DFT results

Calculations on Ni2Pd3Pt3 (Immm) with r²SCAN yield a Drude plasma energy ħΩ_p of 6.21 eV, a root-mean-square Fermi velocity of 5.26 ×10⁵ m/s, an electrical resistivity times electron MFP of 7.68 ×10⁻¹⁶ Ω m², a min. plasma freq. of 5.81 eV, a largest intraband plasma frequency of 6.53 eV and an electrical resistivity times electron mean free path (ρ·λ) for transport along the best axis of 7.00 ×10⁻¹⁶ Ω m².
Calculations on Ba2HfIrO6 (Fm-3m) with r²SCAN yield a Drude plasma energy ħΩ_p of 1.96 eV, a root-mean-square Fermi velocity of 2.37 ×10⁵ m/s, an electrical resistivity times electron MFP of 31.9 ×10⁻¹⁶ Ω m² and a degree of transport spin polarisation of -100 %.
With r²SCAN, we obtain for elemental rubidium (Rb) (Fddd) a Drude plasma energy ħΩ_p of 3.70 eV, a root-mean-square Fermi velocity of 7.55 ×10⁵ m/s, an electrical resistivity times electron MFP of 27.7 ×10⁻¹⁶ Ω m², a min. plasma freq. of 3.65 eV, a largest intraband plasma frequency of 3.73 eV and an electrical resistivity times electron mean free path (ρ·λ) for transport along the best axis of 27.3 ×10⁻¹⁶ Ω m². In experiments on Rb (Im-3m), the plasma energy is 3.65 eV (from optical plasma edge, core polarisation neglected).
With r²SCAN, we obtain for BaO6PtTa (P312) a Drude plasma energy ħΩ_p of 0.38 eV, a root-mean-square Fermi velocity of 1.12 ×10⁵ m/s, an electrical resistivity times electron MFP of 443 ×10⁻¹⁶ Ω m², a min. plasma freq. of 0.21 eV, a largest intraband plasma frequency of 0.45 eV and an electrical resistivity times electron mean free path (ρ·λ) for transport along the best axis of 359 ×10⁻¹⁶ Ω m².
Calculations on BiGePd6Sr2 (C2/m) with r²SCAN yield a Drude plasma energy ħΩ_p of 2.99 eV, a root-mean-square Fermi velocity of 4.43 ×10⁵ m/s, an electrical resistivity times electron MFP of 26.2 ×10⁻¹⁶ Ω m², a min. plasma freq. of 2.35 eV, a largest intraband plasma frequency of 3.33 eV and an electrical resistivity times electron mean free path (ρ·λ) for transport along the best axis of 20.6 ×10⁻¹⁶ Ω m².
Calculations on Ag4Au3Pt (C2/m) with r²SCAN yield a Drude plasma energy ħΩ_p of 7.00 eV, a root-mean-square Fermi velocity of 10.4 ×10⁵ m/s, an electrical resistivity times electron MFP of 10.9 ×10⁻¹⁶ Ω m², a min. plasma freq. of 6.63 eV, a largest intraband plasma frequency of 7.39 eV and an electrical resistivity times electron mean free path (ρ·λ) for transport along the best axis of 10.2 ×10⁻¹⁶ Ω m².
With r²SCAN, we obtain for Hf5PdSb3 (P63/mcm) a Drude plasma energy ħΩ_p of 2.69 eV, a root-mean-square Fermi velocity of 3.15 ×10⁵ m/s, an electrical resistivity times electron MFP of 24.0 ×10⁻¹⁶ Ω m², a min. plasma freq. of 1.99 eV, a largest intraband plasma frequency of 3.70 eV and an electrical resistivity times electron mean free path (ρ·λ) for transport along the best axis of 13.5 ×10⁻¹⁶ Ω m².
Calculations on CaLa2N2 (Immm) with r²SCAN yield a Drude plasma energy ħΩ_p of 2.79 eV, a root-mean-square Fermi velocity of 4.29 ×10⁵ m/s, an electrical resistivity times electron MFP of 28.3 ×10⁻¹⁶ Ω m², a min. plasma freq. of 1.16 eV, a largest intraband plasma frequency of 3.49 eV and an electrical resistivity times electron mean free path (ρ·λ) for transport along the best axis of 19.0 ×10⁻¹⁶ Ω m².
Calculations on GeSiY (Cmcm) with r²SCAN yield a Drude plasma energy ħΩ_p of 5.27 eV, a root-mean-square Fermi velocity of 7.28 ×10⁵ m/s, an electrical resistivity times electron MFP of 14.3 ×10⁻¹⁶ Ω m², a min. plasma freq. of 2.62 eV, a largest intraband plasma frequency of 6.51 eV and an electrical resistivity times electron mean free path (ρ·λ) for transport along the best axis of 9.81 ×10⁻¹⁶ Ω m².
Calculations on AlRu2W (P4/mmm) with r²SCAN yield a Drude plasma energy ħΩ_p of 5.67 eV, a root-mean-square Fermi velocity of 5.75 ×10⁵ m/s, an electrical resistivity times electron MFP of 9.50 ×10⁻¹⁶ Ω m², a min. plasma freq. of 2.71 eV, a largest intraband plasma frequency of 6.68 eV and an electrical resistivity times electron mean free path (ρ·λ) for transport along the best axis of 6.80 ×10⁻¹⁶ Ω m².
Calculations on NbRh3Ta2 (Pmma) with r²SCAN yield a Drude plasma energy ħΩ_p of 5.12 eV, a root-mean-square Fermi velocity of 4.53 ×10⁵ m/s, an electrical resistivity times electron MFP of 8.98 ×10⁻¹⁶ Ω m², a min. plasma freq. of 3.97 eV, a largest intraband plasma frequency of 5.94 eV and an electrical resistivity times electron mean free path (ρ·λ) for transport along the best axis of 6.72 ×10⁻¹⁶ Ω m².
With r²SCAN, we obtain for Ca5PdPt2 (I4/mcm) a Drude plasma energy ħΩ_p of 2.43 eV, a root-mean-square Fermi velocity of 4.03 ×10⁵ m/s, an electrical resistivity times electron MFP of 35.5 ×10⁻¹⁶ Ω m², a min. plasma freq. of 2.25 eV, a largest intraband plasma frequency of 2.74 eV and an electrical resistivity times electron mean free path (ρ·λ) for transport along the best axis of 26.7 ×10⁻¹⁶ Ω m².
With r²SCAN, we obtain for AlAsNi14 (P4/mmm) a Drude plasma energy ħΩ_p of 3.65 eV, a root-mean-square Fermi velocity of 2.15 ×10⁵ m/s, an electrical resistivity times electron MFP of 10.9 ×10⁻¹⁶ Ω m², a min. plasma freq. of 3.29 eV, a largest intraband plasma frequency of 3.82 eV and an electrical resistivity times electron mean free path (ρ·λ) for transport along the best axis of 10.4 ×10⁻¹⁶ Ω m².
With r2SCAN+U, we obtain for BaFe5O15Sr4 (P4/mmm) a Drude plasma energy ħΩ_p of 3.14 eV, a root-mean-square Fermi velocity of 6.18 ×10⁵ m/s, an electrical resistivity times electron MFP of 32.5 ×10⁻¹⁶ Ω m², a min. plasma freq. of 2.54 eV, a largest intraband plasma frequency of 3.40 eV and an electrical resistivity times electron mean free path (ρ·λ) for transport along the best axis of 28.7 ×10⁻¹⁶ Ω m².
With r²SCAN, we obtain for Sr2Rh4GeSb3 (P-4m2) a Drude plasma energy ħΩ_p of 3.93 eV, a root-mean-square Fermi velocity of 4.58 ×10⁵ m/s, an electrical resistivity times electron MFP of 15.3 ×10⁻¹⁶ Ω m², a min. plasma freq. of 2.88 eV, a largest intraband plasma frequency of 4.37 eV and an electrical resistivity times electron mean free path (ρ·λ) for transport along the best axis of 12.0 ×10⁻¹⁶ Ω m².
With r2SCAN+rVV10, we obtain for La2MgSb2 (P4/mbm) a Drude plasma energy ħΩ_p of 1.40 eV, a root-mean-square Fermi velocity of 4.14 ×10⁵ m/s, an electrical resistivity times electron MFP of 110 ×10⁻¹⁶ Ω m², a min. plasma freq. of 1.33 eV, a largest intraband plasma frequency of 1.53 eV and an electrical resistivity times electron mean free path (ρ·λ) for transport along the best axis of 97.4 ×10⁻¹⁶ Ω m².